Computed values

Formula, Space group, Functional, Remark, Result
Co2 Ni3, No. 65, GGA-PBEsol, another spin order may be lower, total spin moment 5.30 μB/formula unit
Na2S, Pnma, r2SCAN+rVV10, -, total spin moment 0.00 μB/formula unit
Fe1 H6 Li1 Na2, No. 225, v2-sregTM, another spin order may be lower, net moment 1.0 μB/formula unit
Os1 S16 W7, No. 8, HSE06+D3, -, magnetic moment 0.00 μB per formula unit
F4 La1 O2 Ta1, No. 87, r2SCAN+rVV10, -, total magnetic moment 0.00 μB/formula unit
As6 K5 Ni2 Sn6, No. 156, r²SCAN, -, magnetic moment per formula unit 0.00 μB
Ga1 Nb3 Ti4, No. 166, GGA-PBE, -, total magnetic moment 0.00 μB per formula unit
Ca2Ga(CN2)2N, R3m, r²SCAN, -, total spin moment per formula unit 0.00 μB
FeCo3Se8, R-3, GGA-PBE, -, net magnetic moment 2.65 μB/formula unit
spinel CuGa₂O₄, -, GGA-PBEsol, another spin order may be lower, total spin moment per formula unit 1.00 μB
VNbO4, Pmma, HSE03, another spin order may be lower, net magnetic moment 2.00 μB/formula unit
Mo5 N5 Na2 O4, No. 123, GGA-PBE, -, total magnetic moment 0.00 μB/formula unit
H1 Mo1 O3, No. 40, r2SCAN+rVV10, -, total spin moment 0.00 μB per formula unit
Sc10As3P3, P-62m, r²SCAN, -, magnetic moment per formula unit 0.00 μB
YNiAl, P-62m, r²SCAN, -, net magnetic moment 0.00 μB per formula unit
Cu5Ga3O8, R-3m, r²SCAN, -, total magnetic moment per formula unit 0.00 Bohr magnetons
Cu7 Ho1 La8 O24, No. 221, r2SCAN+U, 4f moments left out, net moment per formula unit 1.74 μB
Ho6 Mn23, No. 225, r²SCAN, 4f moments left out, total spin moment 34.86 μB per formula unit
Al1 Co1, No. 166, GGA-PBE, another spin order may be lower, magnetic moment per formula unit 0.69 μB
MnFe2Ni3, P2/m, LDA, another spin order may be lower, net magnetic moment 9.47 μB per formula unit
FePt2Pd, P4/mmm, r2SCAN+rVV10, not the ground state, total spin moment 4.11 μB per formula unit
Fe1 H6 Rb3, No. 225, HSE, another spin order may be lower, total spin moment 1.0 μB/formula unit
B2 Be1 C1 N4, No. 8, r2SCAN+rVV10, -, magnetic moment 0.00 μB per formula unit
La2FeTiO6, P4/mmm, AM05, another spin order may be lower, magnetic moment 3.28 μB per formula unit
Co3 Fe4, No. 166, r²SCAN, -, net moment per formula unit 16.60 μB
Ag1 Cu2 Sb1 Te4, No. 121, r2SCAN+rVV10, -, magnetic moment 0.00 μB/formula unit
Au2 Hf1, No. 139, OFR2, -, net moment per formula unit 0.00 μB
FeTeO4, Cmmm, GGA-PBEsol, not the ground state, total spin moment 4.23 μB per formula unit
Li1 Mo1 O4 Rb1, No. 9, r²SCAN, -, magnetic moment 0.00 μB/formula unit
As1 K1 Sb1, No. 12, r2SCAN+rVV10, -, total magnetic moment 0.00 μB/formula unit
B2 Fe1 Nb2, No. 127, GGA-PBE, -, net magnetic moment 0.00 μB per formula unit
As2 Ge4 Te7, No. 160, r2SCAN+D4, -, net magnetic moment 0.00 μB/formula unit